| Compound | Space group | Functional | Remark | Total magnetic moment [μB/formula unit] |
|---|---|---|---|---|
| CoK2F4 | Fmmm | PBE | - | 0.00 |
| GaFeMnV | P4_222 | PBEsol | another spin order may be lower | 0.92 |
| Th2(Te2O6)(SO4)2 | P21/c | r2SCAN | - | 0.00 |
| HfSBr | R3m | LDA | - | 0.00 |
| Y2PoO2 | I4/mmm | HSE06 | - | 0.00 |
| ScLiS2 | R-3m | HSE06 | - | 0.00 |
| Ti5Fe5RbF36 | P2/m | r2SCAN+U | - | 0.00 |
| Mo2Tm2C3 | C2/m | r2SCAN | 4f moments left out | 0.00 |